{"formula": "GaAl3O6", "sg": "R-3", "case": "(10-11) surface, ending in GaO over O, from the bulk band edges", "xc": "DFT (r2SCAN)", "surface ionization energy [eV]": 7.24}
{"formula": "Sr₂Mn₂OSe₂F₂(105)", "sg": "I4/mmm", "xc": "DFT (r2SCAN)", "surface ionization energy [eV]": 3.23}
{"formula": "BaMgSi(101)", "sg": "Pnma", "case": "terminated by Ba over BaSi, from the bulk band edges", "xc": "hybrid DFT (HSE06)", "surface ionization energy [eV]": 2.23}
{"formula": "Ba₂Nb₂O₇(010)", "sg": "Cmc2₁", "case": "terminated by O over BaO, from the bulk band edges", "xc": "hybrid DFT (HSE06)", "surface ionization energy [eV]": 7.63}